{"formula": "cubic barium silicide", "xc": "vdW-DF2", "computed largest E_g near the Fermi energy [eV]": 0.218, "computed gap between the highest occupied and lowest unoccupied levels [eV]": 0.218, "experiment": "BaSi2 (phase not stated): band gap = 1.3 eV (indirect, approximate)"}
{"formula": "Sn3Ta2SSe9", "sg": "P1, triclinic", "case": "neutral selenium vacancy defect (v_Se) (site 9 of 9), 30-atom supercell", "xc": "HSE06+D3(BJ)", "computed largest E_g near the Fermi energy [eV]": 0.608, "computed gap between the highest occupied and lowest unoccupied levels [eV]": 0.608}
{"formula": "Ge2SnF8", "sg": "C2/m, monoclinic", "xc": "DFT-HSE06", "computed largest E_g near the Fermi energy [eV]": 4.676, "computed gap between the highest occupied and lowest unoccupied levels [eV]": 4.676}
{"formula": "Sc6TeO12", "sg": "R-3, rhombohedral", "case": "substitutional gallium on the scandium site (Ga_Sc), site fraction 1/12", "xc": "DFT-HSE06", "computed largest E_g near the Fermi energy [eV]": 5.400, "computed gap between the highest occupied and lowest unoccupied levels [eV]": 5.400}
{"formula": "AuKBr6", "sg": "P-1, triclinic", "case": "neutral potassium vacancy defect (v_K), 32-atom supercell", "xc": "DFT-HSE06", "remark": "doubtful: the run may have ended in a false, metastable or unconverged electronic or spin state", "computed largest E_g near the Fermi energy [eV]": 1.532, "computed gap between the highest occupied and lowest unoccupied levels [eV]": 1.532, "maximum local spin moment [Bohr magnetons]": 0.292}
{"formula": "Zn7CdSeTe7", "sg": "P1, triclinic", "case": "neutral tellurium-on-zinc antisite (Te_Zn) (site 6 of 7), 32-atom supercell", "xc": "DFT (LDA)", "computed largest E_g near the Fermi energy [eV]": 0.274, "computed gap between the highest occupied and lowest unoccupied levels [eV]": 0.274}
{"formula": "Fr3FeF6", "sg": "Fm-3m", "case": "Mn substituting for Fe, 1 in 4", "xc": "HSE12", "remark": "doubtful", "computed largest E_g near the Fermi energy [eV]": 3.350, "computed gap between the highest occupied and lowest unoccupied levels [eV]": 3.350}
{"formula": "RbEuS2O8", "sg": "C2/c", "case": "neutral O vacancy (site 2 of 4), 48-atom cell", "xc": "DFT-HSE06", "computed largest E_g near the Fermi energy [eV]": 4.108, "computed gap between the highest occupied and lowest unoccupied levels [eV]": 0.043, "total spin moment per cell [Bohr magnetons]": 26, "maximum local spin moment [Bohr magnetons]": 6.235}
{"formula": "Sn2Ge6Se7Te", "sg": "Cm, monoclinic", "xc": "TPSSh", "computed largest E_g near the Fermi energy [eV]": 0.968, "computed gap between the highest occupied and lowest unoccupied levels [eV]": 0.968}
{"formula": "K2Sb2SeTe3", "sg": "P1", "case": "neutral Sb vacancy (site 1 of 2), 32-atom cell", "xc": "DFT-HSE06", "computed largest E_g near the Fermi energy [eV]": 0.917, "computed gap between the highest occupied and lowest unoccupied levels [eV]": 0.000}
{"formula": "Zn3Cd5S6Te2", "sg": "R3m, rhombohedral", "xc": "DFT-HSE06", "computed largest E_g near the Fermi energy [eV]": 0.397, "computed gap between the highest occupied and lowest unoccupied levels [eV]": 0.397}
{"formula": "Zn6CdS7", "sg": "R3m, rhombohedral", "case": "neutral hydrogen in an interstitial position (H_i), 42-atom supercell", "xc": "DFT-PBEsol", "remark": "doubtful: the moment doesn't fit the electron count, so bands are partly filled on this k-mesh", "computed largest E_g near the Fermi energy [eV]": 1.532, "computed gap between the highest occupied and lowest unoccupied levels [eV]": 0.000}
{"formula": "ordered In0.375Al0.625N", "sg": "Cm, monoclinic", "case": "substitutional lead on the indium site (Pb_In) (site 3 of 3), site fraction 1/9", "xc": "DFT-PBEsol", "computed largest E_g near the Fermi energy [eV]": 1.363, "computed gap between the highest occupied and lowest unoccupied levels [eV]": 0.000}
{"formula": "barium monouranate (BaUO4)", "sg": "Pbcm, orthorhombic", "case": "substitutional lead on the barium site (Pb_Ba), site fraction 1/4", "xc": "DFT-HSE06", "computed largest E_g near the Fermi energy [eV]": 3.889, "computed gap between the highest occupied and lowest unoccupied levels [eV]": 3.889}
{"formula": "AlBN2", "sg": "P3m1", "case": "Ge substituting for B, 1 in 9", "xc": "PBE0@PBE", "computed largest E_g near the Fermi energy [eV]": 2.349, "computed gap between the highest occupied and lowest unoccupied levels [eV]": 1.825, "total spin moment per cell [Bohr magnetons]": 1, "maximum local spin moment [Bohr magnetons]": 0.133}
{"formula": "IrAsTe", "sg": "P21/c, monoclinic", "case": "neutral iridium self-interstitial (Ir_i), 24-atom supercell", "xc": "DFT-HSE06", "computed largest E_g near the Fermi energy [eV]": 0.407, "computed gap between the highest occupied and lowest unoccupied levels [eV]": 0.000}